{"formula": "tetragonal Ga₅N₄As", "sg": "No. 119", "xc": "PET-OMAD-S (machine-learned potential)", "lowest zone-center optical phonon frequency (negative if imaginary) [cm^-1]": 75.31}
{"formula": "Sr3Bi2Se4Te2", "sg": "R-3m", "xc": "rVV10", "lowest zone-center optical phonon frequency (negative if imaginary) [cm^-1]": 22.53}
{"formula": "orthorhombic Ti₂Rh₄SiGe", "sg": "No. 65", "case": "biaxially strained by +1.5% in the (001) plane", "xc": "PET-OMat-S (machine-learned potential)", "lowest zone-center optical phonon frequency (negative if imaginary) [cm^-1]": -62.07}
{"formula": "trigonal Al₆N₃PAs₂", "sg": "No. 157", "xc": "DFT-HSE06", "lowest zone-center optical phonon frequency (negative if imaginary) [cm^-1]": 128.2}
{"formula": "tetragonal Ti₃Ni₂Ga", "sg": "No. 123", "xc": "DFT-PBEsol", "lowest zone-center optical phonon frequency (negative if imaginary) [cm^-1]": 93.09}
{"formula": "SiSn", "sg": "Cm", "xc": "DFT-r2SCAN", "lowest zone-center optical phonon frequency (negative if imaginary) [cm^-1]": 51.47}
{"formula": "orthorhombic Ta₂NbAsP₂", "sg": "No. 38", "case": "under uniaxial strain of -3% in the [001] direction, other dimensions fixed", "xc": "DFT-HSE06", "lowest zone-center optical phonon frequency (negative if imaginary) [cm^-1]": 145.2}
{"formula": "tetragonal Be₂CuAlTe₄", "sg": "No. 121", "xc": "DFT-PBEsol", "lowest zone-center optical phonon frequency (negative if imaginary) [cm^-1]": 74.57, "average ε∞": 8.662, "direction-averaged n(0)": 2.943}
{"formula": "rhombohedral Mg₂Cd₃S₃Te₂", "sg": "No. 160", "case": "under uniaxial strain of -1.6% in the [112̄0] direction", "xc": "DFT-PBEsol", "lowest zone-center optical phonon frequency (negative if imaginary) [cm^-1]": 22.65}
{"formula": "cubic Ba₂SrWO₆", "sg": "No. 225", "case": "constrained to the Ba₂SrSeO₆ lattice", "xc": "DFT-PBEsol", "lowest zone-center optical phonon frequency (negative if imaginary) [cm^-1]": -173.7, "average ε∞": 4.596, "direction-averaged n(0)": 2.144, "signed birefringence (nε − nω)": 0.000}
{"formula": "monoclinic Ti₂N₂O", "sg": "No. 12", "case": "constrained to the Hf₂N₂O lattice", "xc": "DFT-HSE06", "lowest zone-center optical phonon frequency (negative if imaginary) [cm^-1]": -200.7}
{"formula": "tetragonal ordered Sn₀.₁₂₅Ge₀.₇₅Si₀.₁₂₅", "sg": "No. 82", "case": "biaxially strained by +1% in the (001) plane", "xc": "DFT-r2SCAN", "lowest zone-center optical phonon frequency (negative if imaginary) [cm^-1]": 78.60}